Computed values

Within LDA, 2H-NbS$_2$ in P6$_3$/mmc, No. 194 is found to have a unit cell volume of 105.7 Å³, a number of formula units Z of 2 and a volume per atom of 17.62 Å³.
Within r²SCAN, CsRbMg$_2$Sb$_2$ in P4mm, No. 99 is found to have a unit cell volume (6 atoms) of 213.8 Å³.
CdIn$_{10}$SnTe$_{12}$Se$_6$ in P1, No. 1 was studied in r2SCAN+rVV10, where its unit cell volume (Z = 1) equals 1015 Å³ and its volume per atom equals 33.83 Å³.
Al$_2$Te$_3$ in I4$_1$md, No. 109 was studied in SevenNet-0 (machine-learned potential), where its unit cell volume equals 729.8 Å³ and its number of formula units Z equals 4.
Within rVV10, orthorhombic Sb$_2$Se$_3$ in Pnma, No. 62 is found to have a unit cell volume of 577.0 Å³ and a number of atoms in the cell of 20.
Within MACE-MPA-0 (machine-learned potential), SnZnO2 in P3m1 (remark: doubtful: it relaxed to a cell whose proportions differ from the given one's by over 8%) is found to have a unit cell volume (12 atoms) of 207.4 Å³.
NaBaGaH6 in F-43m was studied in r²SCAN, where its unit cell volume (Z = 4) equals 451.8 Å³.
CeB4 in P4/mbm was studied in rev-vdW-DF2, where its unit cell volume (20 atoms) equals 208.8 Å³.
Within r2SCAN+rVV10, Mo$_2$CoAs$_3$ in C2/m, No. 12 is found to have a unit cell volume of 382.3 Å³ and a number of formula units Z of 4.
NaMoS2 (sodium molybdenum sulfide) in C2/c was studied in r²SCAN, where its unit cell volume (16 atoms) equals 298.4 Å³.
Cr$_2$SnBi$_4$ in P$\bar{1}$, No. 2 was studied in r2SCAN+rVV10, where its unit cell volume (Z = 10) equals 1980 Å³.
Within HSEsol, RaCaI$_4$ in P2/c, No. 13 is found to have a unit cell volume (Z = 2) of 532.2 Å³ and a volume per atom of 44.35 Å³.
Within PET-OMat-S (machine-learned potential), BaZn$_2$Si$_2$ in P$\bar{3}$m1, No. 164 is found to have a unit cell volume of 119.9 Å³ and a number of formula units Z of 1.
CoGa$_2$ in Fm$\bar{3}$m, No. 225 was studied in PET-OMat-S (machine-learned potential), where its unit cell volume equals 182.7 Å³ and its number of formula units Z equals 4.
Within HSE06, Rb$_2$Na$_2$TiTe$_4$ in C222, No. 21 is found to have a unit cell volume of 767.0 Å³, a number of formula units Z of 2 and a volume per atom of 42.61 Å³.
scheelite-type NdAsO$_4$ was studied in r²SCAN, where its unit cell volume (24 atoms) equals 305.3 Å³.
Y$_6$Al$_2$O in Fm$\bar{3}$m, No. 225 was studied in SCAN+rVV10, where its unit cell volume (Z = 4) equals 867.3 Å³ and its volume per atom equals 24.09 Å³.
Within PBEsol, Ca2VNi2 in C2/m is found to have a unit cell volume of 189.3 Å³, a number of atoms in the cell of 10 and a volume per atom of 18.93 Å³.
Rb$_4$I$_3$BrF$_4$ in Amm2, No. 38 was studied in r2SCAN+D3(BJ)-ATM, where its unit cell volume equals 695.6 Å³ and its number of formula units Z equals 2.
Within BLYP+D3, kesterite-type Cu$_2$ZnSnSe$_4$ is found to have a unit cell volume (16 atoms) of 376.5 Å³.
ordered Sn$_{0.5}$Ge$_{0.5}$O$_2$ in Cmmm, No. 65 was studied in PET-OMat-S (machine-learned potential), where its unit cell volume (12 atoms) equals 134.0 Å³ and its volume per atom equals 11.17 Å³.
MgSc$_3$Cu$_2$ in P4/mmm, No. 123 was studied in r²SCAN, where its unit cell volume (Z = 1) equals 115.3 Å³ and its volume per atom equals 19.22 Å³.
Pb$_2$ScSbO$_6$ in R3, No. 146 was studied in HSE06, where its unit cell volume (hexagonal axes) equals 573.0 Å³ and its number of formula units Z equals 3.
Within r²SCAN, Sc$_4$RhCu$_3$ in Pmmm, No. 47 is found to have a unit cell volume (8 atoms) of 134.9 Å³ and a volume per atom of 16.86 Å³.
Within PBEsol, MgScGa in P$\bar{6}$2m, No. 189 is found to have a unit cell volume (9 atoms) of 175.5 Å³ and a volume per atom of 19.50 Å³.
Bi4S2SeTe3 in Imm2 was studied in r²SCAN, where its unit cell volume equals 622.6 Å³ and its number of formula units Z equals 2.
PbSnO3 in P4mm was studied in PET-MAD-S 1.6 (machine-learned potential), where its unit cell volume equals 68.93 Å³ and its number of atoms in the cell equals 5.
Within r²SCAN, LiBH$_3$ in C2/c, No. 15 is found to have a unit cell volume of 292.4 Å³, a number of atoms in the cell of 40 and a volume per atom of 7.310 Å³.
Within r²SCAN, BaSiH$_2$ in Pnma, No. 62 is found to have a unit cell volume of 297.6 Å³ and a number of atoms in the cell of 16.
Within LDA, Rb2PbCl6 in Fm-3m is found to have a unit cell volume (36 atoms) of 963.4 Å³ and a volume per atom of 26.76 Å³.
BiGaTiS5 in P21/c was studied in r2SCAN+rVV10, where its unit cell volume equals 697.9 Å³ and its number of formula units Z equals 4.
Within r²SCAN, Sr$_4$ZrTe$_2$O$_{12}$ in P$\bar{1}$, No. 2 is found to have a unit cell volume of 261.8 Å³, a number of formula units Z of 1 and a volume per atom of 13.78 Å³.